DFT results

Calculations on KBaPS4 (Pnma) with r2SCAN+rVV10 shifted to the HSE06 gap yield a refractive index at long wavelengths of 2.04, an electronic permittivity of 4.17, a refractive index at 589 nm of 2.11, a birefringence at long wavelengths of 0.020, a birefringence at 589 nm of 0.028 and a Abbe number of 22.

With r2SCAN+U shifted to the HSE06 gap, we obtain for AgCrF4 (Cmmm) a refractive index at long wavelengths of 1.63, an electronic permittivity of 2.65, a refractive index at 589 nm of 1.65, a birefringence at long wavelengths of 0.113, a birefringence at 589 nm of 0.127 and a Abbe number of 33.

With r2SCAN+rVV10 shifted to the HSE06 gap, we obtain for Cs2TlSbBr6 (P21/c, no. 14) a refractive index at long wavelengths of 2.16, an electronic permittivity of 4.66, a refractive index at 589 nm of 2.50, a birefringence at long wavelengths of 0.077, a birefringence at 589 nm of 0.192 and an onset of direct absorption at 1 per μm of 2.03 eV.

Calculations on LiPaCl6 (C2/m, no. 12) with r2SCAN+rVV10 shifted to the HSE06 gap yield a refractive index at long wavelengths of 1.85, an electronic permittivity of 3.41, a refractive index at 589 nm of 1.89, a birefringence at long wavelengths of 0.039, a birefringence at 589 nm of 0.046 and a Abbe number of 24.

With r2SCAN shifted to the HSE06 gap, we obtain for Li2Rh2US6 (C2/m, no. 12) a refractive index at long wavelengths of 2.90, an electronic permittivity of 8.42, a refractive index at 589 nm of 3.34, a birefringence at long wavelengths of 0.504, a birefringence at 589 nm of 1.102 and an onset of direct absorption at 1 per μm of 1.85 eV.

Calculations on lithium tartrate (Cc, no. 9) with r2SCAN+rVV10 shifted to the HSE06 gap yield a refractive index at long wavelengths of 1.58, an electronic permittivity of 2.50, a refractive index at 589 nm of 1.60, a birefringence at long wavelengths of 0.118, a birefringence at 589 nm of 0.123 and a Abbe number of 61.

Calculations on C18H10Cl4N2 (P-1, no. 2) with r2SCAN+rVV10 shifted to the HSE06 gap yield a refractive index at long wavelengths of 1.90, an electronic permittivity of 3.60, a refractive index at 589 nm of 1.97, a birefringence at long wavelengths of 0.261, a birefringence at 589 nm of 0.301 and a Abbe number of 15.

With r2SCAN shifted to the HSE06 gap, we obtain for BaAgF6 (P-1, no. 2) a refractive index at long wavelengths of 1.92, an electronic permittivity of 3.70, a refractive index at 589 nm of 2.12, a birefringence at long wavelengths of 0.168, a birefringence at 589 nm of 0.340 and an onset of direct absorption at 1 per μm of 2.26 eV.

Calculations on CaZn2(BO3)2 (P-3, no. 147) with r2SCAN+rVV10 shifted to the HSE06 gap yield a refractive index at long wavelengths of 1.71, an electronic permittivity of 2.92, a refractive index at 589 nm of 1.73, a birefringence at long wavelengths of 0.068, a birefringence at 589 nm of 0.072 and a Abbe number of 51.

With r2SCAN+U shifted to the HSE06 gap, we obtain for Ba3MgU2O9 (P-3m1, no. 164) a refractive index at long wavelengths of 2.01, an electronic permittivity of 4.04, a refractive index at 589 nm of 2.05, a birefringence at long wavelengths of 0.015, a birefringence at 589 nm of 0.018 and a Abbe number of 35.

Calculations on Cu2MgSe2 (P21, no. 4) with r2SCAN shifted to the HSE06 gap yield a refractive index at long wavelengths of 2.51, an electronic permittivity of 6.30, a refractive index at 589 nm of 2.74, a birefringence at long wavelengths of 0.216, a birefringence at 589 nm of 0.324 and an onset of direct absorption at 1 per μm of 1.31 eV.

Measurements on Zn2In2O5 (phase not stated) find a refractive index of 2.4 (film, approximate value). Calculations on Zn2In2O5 (R3m) with r2SCAN shifted to the HSE06 gap yield a refractive index at long wavelengths of 1.98, an electronic permittivity of 3.93, a refractive index at 589 nm of 2.08, a birefringence at long wavelengths of 0.029, a birefringence at 589 nm of 0.027 and an onset of direct absorption at 1 per μm of 2.57 eV.

Calculations on CaSe2 (C2/c, no. 15) with r2SCAN+rVV10 shifted to the HSE06 gap yield a refractive index at long wavelengths of 3.17, an electronic permittivity of 10.1, a refractive index at 589 nm of 4.12, a birefringence at long wavelengths of 1.944, a birefringence at 589 nm of 3.715 and an onset of direct absorption at 1 per μm of 1.43 eV.

With r2SCAN shifted to the HSE06 gap, we obtain for TlPdF4 (C2/c) a refractive index at long wavelengths of 2.14, an electronic permittivity of 4.59, a refractive index at 589 nm of 2.70, a birefringence at long wavelengths of 0.125, a birefringence at 589 nm of 0.664 and an onset of direct absorption at 1 per μm of 1.97 eV.

Calculations on CuVO4 (Imma, no. 74) with r2SCAN+rVV10 shifted to the HSE06 gap yield a refractive index at long wavelengths of 2.65, an electronic permittivity of 7.02, a refractive index at 589 nm of 3.04, a birefringence at long wavelengths of 0.921, a birefringence at 589 nm of 1.257 and an onset of direct absorption at 1 per μm of 2.34 eV.

Calculations on Ca2HgUS6 (R3) with r2SCAN+rVV10 shifted to the HSE06 gap yield a refractive index at long wavelengths of 2.46, an electronic permittivity of 6.04, a refractive index at 589 nm of 2.71, a birefringence at long wavelengths of 0.184, a birefringence at 589 nm of 0.257 and an onset of direct absorption at 1 per μm of 2.61 eV.

Calculations on Ge2SiS6 (Ibam, no. 72) with r2SCAN shifted to the HSE06 gap yield a refractive index at long wavelengths of 2.31, an electronic permittivity of 5.34, a refractive index at 589 nm of 2.43, a birefringence at long wavelengths of 0.044, a birefringence at 589 nm of 0.034 and a Abbe number of 14.

Calculations on Cs3IBr2 (P-3m1) with r2SCAN shifted to the HSE06 gap with spin–orbit coupling yield a refractive index at long wavelengths of 1.65, an electronic permittivity of 2.74, a refractive index at 589 nm of 1.68, a birefringence at long wavelengths of 0.003, a birefringence at 589 nm of 0.003 and a Abbe number of 31.

Calculations on cesium hexachlorouranate(IV) (P-3m1, no. 164) with r2SCAN+U shifted to the HSE06 gap yield a refractive index at long wavelengths of 1.70, an electronic permittivity of 2.91, a refractive index at 589 nm of 1.73, a birefringence at long wavelengths of 0.021, a birefringence at 589 nm of 0.024 and a Abbe number of 38.

Calculations on MgSbS2Cl (C2/m) with r2SCAN+rVV10 shifted to the HSE06 gap yield a refractive index at long wavelengths of 2.55, an electronic permittivity of 6.51, a refractive index at 589 nm of 2.74, a birefringence at long wavelengths of 0.341, a birefringence at 589 nm of 0.458 and a Abbe number of 10.

With r2SCAN+rVV10 shifted to the HSE06 gap, we obtain for lead ferrocyanide (P-3, no. 147) a refractive index at long wavelengths of 2.00, an electronic permittivity of 4.01, a refractive index at 589 nm of 2.06, a birefringence at long wavelengths of 0.089, a birefringence at 589 nm of 0.097 and a Abbe number of 26.

With r2SCAN+rVV10 shifted to the HSE06 gap, we obtain for C2H3AgN3O4Re (P-1, no. 2) a refractive index at long wavelengths of 1.90, an electronic permittivity of 3.62, a refractive index at 589 nm of 1.95, a birefringence at long wavelengths of 0.118, a birefringence at 589 nm of 0.118 and a Abbe number of 29.

Calculations on Ba4Y3F17 (P1, no. 1) with r2SCAN shifted to the HSE06 gap yield a refractive index at long wavelengths of 1.55, an electronic permittivity of 2.41, a refractive index at 589 nm of 1.56, a birefringence at long wavelengths of 0.003, a birefringence at 589 nm of 0.003 and a Abbe number of 97.

With r2SCAN shifted to the HSE06 gap, we obtain for UCm2N4 (Pbam) a refractive index at long wavelengths of 2.90, an electronic permittivity of 8.39, a refractive index at 589 nm of 3.14, a birefringence at long wavelengths of 0.064, a birefringence at 589 nm of 0.071 and an onset of direct absorption at 1 per μm of 2.77 eV.